Simulation summary

Task: estimate the r2SCAN result for Ba2InSi in No. 38.
Answer: energy above the hull (EAH) 59 meV atom⁻¹, cohesive energy (E_coh) 3.28 eV atom⁻¹, total density of states (TDOS) at EF 0.52 per eV per atom, bare Sommerfeld coefficient 4.92 mJ/(mol K²) and density ρ 4.70 g cm⁻³

Q: What does r2SCAN give for TaVGa in No. 74?
A: The energy above the hull (EAH) is 45 meV atom⁻¹, the cohesive energy (E_coh) is 5.44 eV atom⁻¹, the total density of states (TDOS) at EF is 0.60 per eV per atom, the bare Sommerfeld coefficient is 4.26 mJ/(mol K²), the density ρ is 11.02 g cm⁻³ and the formation energy per atom including spin-orbit coupling is -0.284 eV atom⁻¹.

Q: What does r2SCAN give for ScPd2Bi in No. 225?
A: The energy above the hull (EAH) is 113 meV atom⁻¹, the cohesive energy (E_coh) is 4.31 eV atom⁻¹, the total density of states (TDOS) at EF is 0.32 per eV per atom, the bare Sommerfeld coefficient is 3.00 mJ/(mol K²), the density ρ is 10.3 g cm⁻³ and the formation energy per atom including spin-orbit coupling is -0.633 eV atom⁻¹.

Task: estimate the r2SCAN result for WNiPt14 in No. 123.
Answer: energy above the hull (EAH) 21 meV atom⁻¹, cohesive energy (E_coh) 5.88 eV atom⁻¹, total density of states (TDOS) at EF 1.09 per eV per atom, bare Sommerfeld coefficient 41.0 mJ/(mol K²), density ρ 20.5 g cm⁻³ and formation energy per atom including spin-orbit coupling -0.109 eV atom⁻¹

Q: What does r2SCAN give for Ba2Mg3Zn4 in No. 64?
A: The energy above the hull (EAH) is 99 meV atom⁻¹, the cohesive energy (E_coh) is 1.76 eV atom⁻¹, the total density of states (TDOS) at EF is 0.54 per eV per atom, the bare Sommerfeld coefficient is 11.52 mJ/(mol K²) and the density ρ is 4.36 g cm⁻³.

Q: What does r2SCAN give for W2C in Pbcn?
A: The energy above the hull (EAH) is 110 meV atom⁻¹, the cohesive energy (E_coh) is 7.86 eV atom⁻¹, the total density of states (TDOS) at EF is 0.45 per eV per atom, the bare Sommerfeld coefficient is 3.21 mJ/(mol K²), the density ρ is 16.89 g cm⁻³ and the formation energy per atom including spin-orbit coupling is 0.016 eV atom⁻¹.
As measured, W2C (P-3m1) has a formation enthalpy of -26.4 kJ/mol (298 K). As measured, W2C (hexagonal close-packed, P63/mmc) has a density of 17.2 g/cm³ (given as specific gravity). As measured, W2C (hexagonal) has a cohesive energy of 8.44 eV per atom (atomization energy from thermochemical data at 298 K).

Q: What does r2SCAN give for Ni9GaSb2 in P4/mmm?
A: The energy above the hull (EAH) is 13 meV atom⁻¹, the cohesive energy (E_coh) is 4.31 eV atom⁻¹, the total density of states (TDOS) at EF is 0.38 per eV per atom, the bare Sommerfeld coefficient is 10.7 mJ/(mol K²), the density ρ is 9.67 g cm⁻³ and the formation energy per atom including spin-orbit coupling is -0.162 eV atom⁻¹.

Q: What does r2SCAN give for Sr2Ni2Ag in No. 71?
A: The energy above the hull (EAH) is 139 meV atom⁻¹, the cohesive energy (E_coh) is 3.15 eV atom⁻¹, the total density of states (TDOS) at EF is 0.46 per eV per atom, the bare Sommerfeld coefficient is 5.35 mJ/(mol K²) and the density ρ is 6.02 g cm⁻³.

Task: estimate the r2SCAN result for Pa2ClF8 in C2/m.
Answer: energy above the hull (EAH) 99 meV atom⁻¹, cohesive energy (E_coh) 5.73 eV atom⁻¹, total density of states (TDOS) at EF 0.46 per eV per atom, bare Sommerfeld coefficient 11.9 mJ/(mol K²), density ρ 4.82 g cm⁻³ and formation energy per atom including spin-orbit coupling -3.826 eV atom⁻¹

Task: estimate the r2SCAN result for Sc4Co3In in No. 123.
Answer: energy above the hull (EAH) 1 meV atom⁻¹, cohesive energy (E_coh) 4.47 eV atom⁻¹, total density of states (TDOS) at EF 0.29 per eV per atom, bare Sommerfeld coefficient 5.44 mJ/(mol K²) and density ρ 5.64 g cm⁻³

Task: estimate the r2SCAN result for RhPdP in No. 216.
Answer: energy above the hull (EAH) 74 meV atom⁻¹, cohesive energy (E_coh) 4.93 eV atom⁻¹, total density of states (TDOS) at EF 0.54 per eV per atom, bare Sommerfeld coefficient 3.78 mJ/(mol K²) and density ρ 9.16 g cm⁻³

Q: What does r2SCAN+rVV10 give for Ba5AuP in No. 11?
A: The energy above the hull (EAH) is 34 meV atom⁻¹, the cohesive energy (E_coh) is 3.29 eV atom⁻¹, the total density of states (TDOS) at EF is 0.41 per eV per atom, the bare Sommerfeld coefficient is 6.79 mJ/(mol K²), the density ρ is 4.44 g cm⁻³ and the formation energy per atom including spin-orbit coupling is -0.648 eV atom⁻¹.

Task: estimate the r2SCAN result for Hf2MnFe3 in No. 194.
Answer: energy above the hull (EAH) 34 meV atom⁻¹, cohesive energy (E_coh) 5.20 eV atom⁻¹, total density of states (TDOS) at EF 0.39 per eV per atom, bare Sommerfeld coefficient 5.52 mJ/(mol K²), density ρ 10.94 g cm⁻³ and formation energy per atom including spin-orbit coupling -0.210 eV atom⁻¹

Task: estimate the r2SCAN result for Na2PtPaO6 in No. 148.
Answer: energy above the hull (EAH) 87 meV atom⁻¹, cohesive energy (E_coh) 5.22 eV atom⁻¹, total density of states (TDOS) at EF 0.51 per eV per atom, bare Sommerfeld coefficient 12.1 mJ/(mol K²), density ρ 7.26 g cm⁻³ and formation energy per atom including spin-orbit coupling -2.133 eV atom⁻¹

Q: What does r2SCAN give for CrMnB3 in Cmcm?
A: The energy above the hull (EAH) is 0.0 meV atom⁻¹, the cohesive energy (E_coh) is 5.46 eV atom⁻¹, the total density of states (TDOS) at EF is 0.34 per eV per atom, the bare Sommerfeld coefficient is 4.05 mJ/(mol K²) and the density ρ is 5.78 g cm⁻³.

Task: estimate the r2SCAN result for Sc3Te in No. 11.
Answer: energy above the hull (EAH) 99 meV atom⁻¹, cohesive energy (E_coh) 4.19 eV atom⁻¹, total density of states (TDOS) at EF 0.55 per eV per atom, bare Sommerfeld coefficient 5.16 mJ/(mol K²), density ρ 4.47 g cm⁻³ and formation energy per atom including spin-orbit coupling -0.593 eV atom⁻¹